First-principles data

Ba2DyReO6 (Fm-3m) by DFT (r2SCAN) => largest spin moment within a sphere without 4f moments 0.86 μB
Mn3I7Br (P3m1) by r²SCAN+U+rVV10 => states at Fermi level with spin-orbit coupling 0.84 per eV per atom
Ca2Pt2Ga (C2/c), (11-1) surface, ending in CaGa over Pt by DFT (r2SCAN) => work function 3.12 eV
a-Zr0.9Si0.1O2/4H-SiC stack by r²SCAN with hybrid band edges (remark: a learned potential made the glass) => hole barrier 2.33 eV
24R-SiC, at 300 K by DFT (r2SCAN) => lattice thermal conductivity within one 100 nm grain (a) 99 W/(m K), lattice thermal conductivity within one 100 nm grain (b) 99 W/(m K), lattice thermal conductivity within one 100 nm grain (c) 67 W/(m K)
InAl4As3Sb2 (Imm2) by DFT-LDA (remark: doubtful: it includes the strain energy of another functional's geometry) => energy of formation -0.26 eV per atom
InGaSb2 (I-42d), at 300 K by r²SCAN+rVV10 => lattice thermal conductivity (a) 14 W/(m K), lattice thermal conductivity (b) 14 W/(m K), lattice thermal conductivity (c) 13 W/(m K) [experimental value: Ga0.5In0.5Sb (alloy, F-43m): thermal conductivity 0.053 W/(cm K) (polycrystal, 300 K)]
La4N2Te3 (Pnma) by r²SCAN+rVV10 => rms displacement at 298 K (Te, a) 0.100 Å, rms displacement at 298 K (Te, b) 0.110 Å, rms displacement at 298 K (Te, c) 0.098 Å
Nb14PtSn (Cmmm) by DFT (r2SCAN) => volume 18.0 Å³ per atom
Ti2NiAl8 (P4/mmm) by MACE-MPA-0 (machine-learned potential) => energy of formation -0.42 eV per atom
MgSi (P21/m) by DFT (r2SCAN) => energy of formation -0.03 eV per atom
IrI2Cl (C2/m) by r²SCAN+rVV10 => energy above hull 18 meV/atom, cohesive energy 3.32 eV/atom, density 6.68 g/cm³, formation energy with spin-orbit coupling -0.355 eV/atom
PrNiGa2 (Cmmm) by DFT (r2SCAN) => electrons per atom (filled shells, Pr 5d) 2.2, band centre from the Fermi level (filled shells, Pr 5d) -2.14 eV, electrons per atom (filled shells, Ni 3d) 8.8, band centre from the Fermi level (filled shells, Ni 3d) -1.92 eV, electrons per atom (filled shells, Ga 4s) 1.1, band centre from the Fermi level (filled shells, Ga 4s) -6.49 eV
Se55As35Ag10 glass by r²SCAN with HSE06's shift (remark: a learned potential made the glass; this method failed a lab check: Tauc gap, between like materials) => computed Tauc gap 1.18 eV
Sc5Si2As (I4/mcm) by DFT (r2SCAN) => bulk modulus 89 GPa
Mn2Ni3As (R-3m) by DFT (r2SCAN) => magnetisation 1.41 T, spin polarisation at Fermi level -25 %
Ti2Ta3B6 (Cmmm) by DFT (r2SCAN) => mean interband ε2 from 800 to 2500 nm 37
La12Ir6In (Im-3) by DFT (r2SCAN) => plasma frequency 1.87 eV, rms Fermi velocity 2.34 ×10⁵ m/s, resistivity times mean free path 37.0 ×10⁻¹⁶ Ω m²
In3GaSn2 (Cmmm) by DFT (r2SCAN) => states at the Fermi level 0.44 per eV per atom
TlFe2S2 (Cmcm) by DFT (r2SCAN) => sizes of spin moments (with spin-orbit coupling, Fe) 2.93 μB
CuMgPtO4 (Imma) by DFT (r2SCAN) => volume 11.2 Å³ per atom
Bi6MgNb3O18(100) surface (P1), outermost layer O, subsurface Bi, from the bulk band edges by hybrid DFT (HSE06) => surface electron affinity 5.31 eV
W(PO4)2 (P-3m1) by r²SCAN+rVV10 => cohesive energy with spin-orbit coupling 5.69 eV/atom
LaRu2B2 (Fddd) by TM => energy of formation -0.47 eV per atom
c-In2O3, oxygen interstitial adjacent to an oxygen interstitial by hybrid DFT (HSE06) (remark: shallow levels aren't counted) => highest stable charge 2 e, lowest stable charge -2 e
Ba2VO(PO4)2 (C2/c), inner-shell 3d5/2 electrons of Ba atoms by r²SCAN+U => binding energy from the valence band top 778.26 eV
Yb2(C2O4)(HPO3)2·4H2O (P-1), (010) surface, ending in H over O, O, H, H and P by DFT (r2SCAN) => moment within spheres of topmost atoms (Yb) 0.93 μB
Sc2ZrCoCu2Al3 (Amm2) by DFT (r2SCAN) => site moments (Sc) 0.04 μB, site moments (Zr) 0.06 μB, site moments (Co) 0.58 μB
PdRuF6 (R-3), -1% biaxial strain in the (0001) plane by PBEsol+SOC (remark: doubtful: a missing or small moment may come from starting with too little spin, or none) => density of states within about 0.2 eV of the Fermi level 1.007 states/eV per atom, largest spin moment on one atom 1.017 μB, largest orbital moment on one atom, in size 0.017 μB
In2HfSe3 (C2/m) by r²SCAN+rVV10 => net moment 0.00 μB per atom
V4OF11 (C2) by r²SCAN+U => Curie Weiss temperature 368 K
Fe2Ni3Zn (Cmmm) by DFT (r2SCAN) => density 8.48 g/cm³, energy above competing phases 66 meV/atom, cohesive energy 4.22 eV/atom, states at Fermi level 0.49 per eV per atom